Simulation summary

compound  symmetry  system  theory  remark  result
Cs2NiSb2  Cmcm  (010) surface  the study of adsorption in HSE06+D4 (starting from r²SCAN's structures)  at this coverage  hydrogen adsorption energy E_ads at the HSE06-D4 level 0.74 eV; hydrogen adsorption energy minus CO adsorption energy from HSE06 with the D4 dispersion correction 0.99 eV
tetragonal NiTiY  P4/nmm, #129  (0 0 1) surface plane  the study of adsorption in HSE06+D4 (starting from r²SCAN's structures)  -  hydrogen adsorption energy E_ads at the HSE06-D4 level -1.02 eV